Calculated properties

PET-OMat-S (machine-learned potential) predicts that Bi₂Sb₂Se₃Te₃ in Imm2 has a unit-cell volume of 619.6 Å³ and a number of atoms in the cell of 20. GGA-PBEsol predicts that Al₂K₂O₂TeS in Pmm2 has a unit-cell volume (8 atoms) of 176.4 Å³ and a volume per atom of 22.05 Å³. r²SCAN gives B3 magnesium telluride a unit-cell volume of 269.6 Å³ and a number of formula units Z of 4. HSE predicts that ordered InP₀.₈Sb₀.₂ in Cm has a unit-cell volume of 546.7 Å³, a number of atoms in the cell of 20 and a volume per atom of 27.33 Å³. r2SCAN+SOC predicts that Ag₃Pt₂Y in Imm2 has a unit-cell volume of 221.5 Å³, a number of formula units Z of 2 and a volume per atom of 18.46 Å³. r2SCAN+rVV10 gives BaAg2OsCl8 in P-1 a unit-cell volume of 294.0 Å³, a number of formula units Z of 1 and a volume per atom of 24.50 Å³. r2SCAN+rVV10 gives BiP₅ in P2₁/m a unit-cell volume of 260.5 Å³, a number of formula units Z of 2 and a volume per atom of 21.71 Å³. BLYP gives SnNiSb in F-43m a unit-cell volume of 274.7 Å³ and a number of atoms in the cell of 12. GGA-PBE predicts that Sc₂BeP₂Se in P-6m2 has a unit-cell volume (Z = 1) of 134.7 Å³. PET-OMat-S (machine-learned potential) gives Cd₅ZnP₂BiAs in Amm2 a unit-cell volume (Z = 2) of 533.4 Å³. SCAN+rVV10 gives In₃GaP₃As in Pm a unit-cell volume of 197.0 Å³ and a number of atoms in the cell of 8. GGA-PBEsol gives Sn₂Rh₂Ca in Fmmm a unit-cell volume (20 atoms) of 424.3 Å³. WC gives L12 Ag3Au in Pm-3m a unit-cell volume of 67.28 Å³ and a number of formula units Z of 1. LDA gives AlIn₃P₃As in Amm2 a unit-cell volume (16 atoms) of 311.8 Å³. GFN1-xTB (tight binding) gives NiCoSi₂ in Pmc2₁ a unit-cell volume (Z = 2) of 103.7 Å³. r²SCAN gives Sn₂CaSe₄F₂ in P-3m1 a unit-cell volume of 212.3 Å³, a number of formula units Z of 1 and a volume per atom of 23.59 Å³.